Calculations on Y6CS5 (C2/m) with r2SCAN meta-GGA yield a minimum Y–C interatomic distance of 2.52 Å and a minimum Y–S interatomic distance of 2.74 Å.

Calculations on Sc2Ni3RhSi4 (P-4m2) with r2SCAN meta-GGA yield a minimum Ni–Si interatomic distance of 2.21 Å, a minimum Rh–Si interatomic distance of 2.34 Å and a minimum Sc–Ni interatomic distance of 2.90 Å.